Computed values

the hexagonal HfB₂(11-20)/triclinic HfZrO₄(101) [baddeleyite (-101)] interface was studied in r2SCAN+rVV10 (remark: this method failed a lab check: work of separation), where its W_sep equals 3.17 J m⁻². Within r2SCAN+rVV10, the orthorhombic Cu₃Sn(001)/rhombohedral TeO₃(11-20) interface (remark: this method failed a lab check: work of separation) is found to have a W_sep of 2.31 J m⁻². Within r2SCAN+rVV10, the hexagonal Re(10-10)/monoclinic Li₃TaO₄(001) interface (remark: this method failed a lab check: work of separation) is found to have a W_sep of 1.47 J m⁻². Within r2SCAN+rVV10, F-43m HoAuSn(100) on P-4m2 CdZnTe2(100) [zincblende (110)] is found to have a W_sep of 0.86 J m⁻², a minimum atom–atom distance between film and substrate of 2.77 Å and an interface dipole of -0.86 eV. Within r2SCAN+rVV10, the orthorhombic BaTiO₃(010)/orthorhombic Sr₂PdO₃(001) interface is found to have a W_sep of 0.726 J m⁻², a minimum atom–atom distance between film and substrate of 2.40 Å and an interface dipole of 0.918 eV. R-3m B13C2(0001) on P63/mmc La(0001) was studied in r2SCAN+rVV10, where its W_sep equals 3.64 J m⁻², its minimum atom–atom distance between film and substrate equals 2.49 Å and its work function difference (film minus the substrate) equals 1.43 eV. the tetragonal LuPO₄(100)/cubic InAs(110) interface was studied in r2SCAN+rVV10, where its W_sep equals 0.82 J m⁻², its minimum atom–atom distance between film and substrate equals 2.27 Å and its interface dipole equals 0.02 eV. Within r2SCAN+rVV10, P4/mmm FePt(001) on F-43m AlAs(110) (remark: this method failed a lab check: work of separation) is found to have a W_sep of 2.39 J m⁻².